Computed values

TiTa3Mo (Cm)
functional: r2SCAN
energy above hull: 60 meV/atom
cohesive energy: 6.88 eV/atom
states at Fermi level: 1.02 per eV per atom
unenhanced Sommerfeld coefficient: 11.95 mJ/(mol K²)
density: 13.2 g/cm³
formation energy with spin-orbit coupling: -0.044 eV/atom

RhPdGe2 (P21/m)
functional: r2SCAN
energy above hull: 0.0 meV/atom
cohesive energy: 4.84 eV/atom
states at Fermi level: 0.33 per eV per atom
unenhanced Sommerfeld coefficient: 3.12 mJ/(mol K²)
density: 9.43 g/cm³

tetragonal Ti₅VPd₄ (P4/mmm)
functional: r2SCAN
energy above hull: 39 meV/atom
cohesive energy: 4.88 eV/atom
states at Fermi level: 0.87 per eV per atom
unenhanced Sommerfeld coefficient: 20.4 mJ/(mol K²)
density: 7.71 g/cm³

monoclinic NiCu₈Au₂ (C2/m)
functional: r2SCAN
energy above hull: 38 meV/atom
cohesive energy: 3.87 eV/atom
states at Fermi level: 0.34 per eV per atom
unenhanced Sommerfeld coefficient: 8.9 mJ/(mol K²)
density: 11.57 g/cm³
formation energy with spin-orbit coupling: 0.001 eV/atom